First-principles data

Crystal  Space group  Method  Result
GeSiO4  P21  GGA-PBE  volume of the unit cell 193.4 Å³; number of atoms in the cell 12; volume per atom 16.12 Å³
PtIrSi  F-43m  MS-PBEl  volume of the conventional unit cell 177.5 Å³; number of formula units Z 4
AuAlS2  #122  HSE  volume of the conventional unit cell (16 atoms) 333.5 Å³
CaBiO3  #14  r2SCAN+rVV10  unit cell volume (Z = 4) 284.4 Å³; volume per atom 14.22 Å³
Zn2Hg2SSe3  #8  HISS  cell volume V 397.2 Å³; number of formula units Z 2
Ca6SnSiO2  #123  GGA-PBEsol  volume of the unit cell 210.5 Å³; number of formula units Z 1
chalcopyrite ZnSnAs2  -  r²SCAN  volume of the unit cell (Z = 4) 404.5 Å³; volume per atom 25.28 Å³
Zr2N2S  #139  r²SCAN  volume of the unit cell 205.9 Å³; number of formula units Z 2; volume per atom 20.59 Å³
Cu2CdSnS2Se2  #42  r²SCAN  volume of the conventional unit cell 729.9 Å³; number of formula units Z 4
Na2PbCdO4  C2/m  r²SCAN  unit cell volume (Z = 2) 209.3 Å³; volume per atom 13.08 Å³
PNS2  #1  r2SCAN+rVV10  unit-cell volume 154.3 Å³; number of atoms in the cell 8
VBr3  Fddd  r2SCAN+rVV10  unit-cell volume (Z = 16) 1748 Å³
In16Ga15Si2P31  Pm  r2SCANh  cell volume (Z = 1) 1459 Å³
tetragonal SiS2  -  PET-OMat-S (machine-learned potential)  volume of the unit cell 279.2 Å³; number of formula units Z 4
K6NbSbSe8  R3  GGA-PBE  conventional cell volume (hexagonal axes, Z = 3) 1634 Å³
Ba7Sr8Mg(O2)16  #1  r2SCAN0  volume of the conventional unit cell 732.5 Å³; number of atoms in the cell 48
Ta2Mo8AlNi  #2  EAM (force field)  volume of the unit cell 189.6 Å³; number of formula units Z 1
Ti3Pt  #223  GGA-PBEsol  conventional cell volume (8 atoms) 123.6 Å³
VPd2Cu  #123  r²SCAN  unit cell volume (4 atoms) 54.49 Å³
CaMg2As2  P-3m1  MACE-MPA-0+D3(BJ) (machine-learned potential)  cell volume (Z = 1) 113.6 Å³
CsKCu2Cd2S4  #35  HSE  cell volume 536.9 Å³; number of formula units Z 2; volume per atom 26.84 Å³
VRh3  #221  GGA-PBEsol  unit cell volume (Z = 1) 52.95 Å³; volume per atom 13.24 Å³
BaRu2AsP  #107  r²SCAN  volume of the conventional unit cell 206.9 Å³; number of formula units Z 2; volume per atom 20.69 Å³
PdBe8Sn3Si4As16  #82  r²SCAN  cell volume 1292 Å³; number of formula units Z 2
zinc blende MgS  -  LDA  volume of the conventional unit cell (8 atoms) 175.0 Å³
TiCu3Al8  C222  PET-MAD-S 1.6 (machine-learned potential)  unit cell volume (Z = 2) 373.8 Å³
Cu  Fm-3m  EAM (force field)  cell volume V (4 atoms) 47.24 Å³; volume per atom 11.81 Å³
HfZrS3Se  #6  PET-MAD-S 1.6+D3(BJ) (machine-learned potential)  unit cell volume 139.8 Å³; number of formula units Z 1
beta-NiAs2  -  GGA-PBE  unit-cell volume 101.3 Å³; number of formula units Z 2
Sr2Mn2OSe2F2  #139  r2SCAN+rVV10  unit cell volume (Z = 2) 318.0 Å³; volume per atom 17.67 Å³
Ti7Ni16Si6  Fm-3m  r2SCAN+rVV10  volume of the unit cell 1376 Å³; number of formula units Z 4
Pb3SnS4  #166  HSE  unit cell volume (hexagonal axes, 24 atoms) 625.9 Å³